Computed values

* Mo3Fe (space group #65): r2SCAN largest local spin moment inside an integration sphere 2.76 Bohr magnetons
* Cu3FeO6 (space group Cmmm): r2SCAN+U largest local spin moment inside an integration sphere 3.96 Bohr magnetons